crystal  symmetry  method  remark  result
TcCs2Br6  Fm-3m  DFT-PBEsol  -  cell volume (Z = 4) 1153 Å³
Zr3Si3N8  R3  DFT-PBEsol  -  cell volume (hexagonal axes, 42 atoms) 489.0 Å³
Ca4Cu3NiSi8  C2/m  DFT-r2SCAN  -  cell volume (32 atoms) 576.7 Å³
Zr2MgSc  Fm-3m  DFT-r2SCAN  -  cell volume 363.0 Å³; number of atoms in the cell 16; volume per atom 22.69 Å³
AcLi2CsF6  Fm-3m  DFT-r2SCAN  -  cell volume (Z = 4) 510.8 Å³; volume per atom 12.77 Å³
Bi2LaLi2Ag  P-3m1  DFT-r2SCAN  -  cell volume 147.1 Å³; number of atoms in the cell 6
GaPdSc  P-6m2  DFT-PBEsol  -  cell volume 50.71 Å³; number of formula units Z 1
Hg2SeTe  P3m1  PET-MAD-S 1.6 (machine-learned potential)  -  cell volume 130.7 Å³; number of formula units Z 1
Au4Co4YLaAs4  Pm  DFT-PBEsol  -  cell volume 234.3 Å³; number of formula units Z 1
SnPbSeTe  P2/m  DFT-PBEsol  -  cell volume 237.7 Å³; number of formula units Z 2
LaCoO3  Imma  BEEF-vdW  -  cell volume (Z = 4) 229.6 Å³
Zn2Hg4Se5Te  P3m1  DFT-PBEsol  -  cell volume (12 atoms) 330.3 Å³; volume per atom 27.53 Å³
CaSnN2  I-42d  B1WC  -  cell volume 246.6 Å³; number of atoms in the cell 16
ScTe2  Pnma  r²SCAN+U+rVV10  -  cell volume 747.8 Å³; number of atoms in the cell 24
Pt16BiSb  C2/m  GFN1-xTB (tight binding)  -  cell volume 611.8 Å³; number of atoms in the cell 36
In2TlRbI3Cl  Pm  DFT-HSE06  -  cell volume (8 atoms) 353.8 Å³
HfNiLa2O6  P2_1/c  r²SCAN+U  -  cell volume 261.4 Å³; number of atoms in the cell 20
NbPt  Pmma  DFT-r2SCAN  -  cell volume 64.90 Å³; number of formula units Z 2
Au5Ge  P-1  DFT (LDA)  -  cell volume 100.5 Å³; number of formula units Z 1; volume per atom 16.76 Å³
Ge3Si2O9  C2  r²SCAN+rVV10  -  cell volume (Z = 2) 404.9 Å³
NbNi3  Pmmn  vdW-DF3-opt2  -  cell volume 97.12 Å³; number of atoms in the cell 8; volume per atom 12.14 Å³
Sc2Se3 (scandium sesquiselenide)  R-3c  SevenNet-l3i5+D3(BJ) (machine-learned potential)  -  cell volume (hexagonal axes) 712.2 Å³; number of atoms in the cell 30; volume per atom 23.74 Å³
Ag4SrGe3  P4/mmm  DFT-r2SCAN  -  cell volume 165.9 Å³; number of atoms in the cell 8
Pd2S  Pmma  r²SCAN+rVV10  -  cell volume 195.4 Å³; number of formula units Z 4
SnAg6  R-3m  DFT-r2SCAN  -  cell volume (hexagonal axes, Z = 3) 382.6 Å³; volume per atom 18.22 Å³
HgZn7Se6Te2  Amm2  PET-OMAD-S (machine-learned potential)  -  cell volume (32 atoms) 782.5 Å³
Sc2Co3RhSn2  Fmmm  DFT-HSE06  -  cell volume (Z = 4) 507.8 Å³; volume per atom 15.87 Å³
ThAsS  P4/nmm  r²SCAN+rVV10  -  cell volume 133.9 Å³; number of formula units Z 2
Ir2CuRu  Fm-3m  SCAN  doubtful  cell volume (16 atoms) 212.4 Å³
ScYSi  P4/nmm  DFT-HSE06  -  cell volume (Z = 2) 136.6 Å³; volume per atom 22.77 Å³
TiCaBr6  R-3  DFT-r2SCAN  -  cell volume (hexagonal axes) 724.3 Å³; number of atoms in the cell 24
Ca2Os2O7  Fd-3m  DFT-r2SCAN  -  cell volume 1075 Å³; number of atoms in the cell 88; volume per atom 12.22 Å³